Simulation summary

Co2Ni5Pd4 in C2/m by r2SCAN + spin-orbit coupling → theoretical limit of the magnetic energy product (BH)_max 122 kJ/m³, spin contribution to the magnetization 0.78 T